At the DFT-HSE06 level, Va_Ga⁰ (site 1 of 3) in In4Ga3Sb7 (Cm) (simulation box of 42 atoms) (remark: doubtful: a hybrid seldom loses a moment, so this one has probably kept a false state from its start) shows a calculated energy separation between the highest filled and lowest empty states of 0.000 eV, a total spin moment per cell of 0.000 μB and a maximum spin magnetic moment on a single atom of 0.000 μB.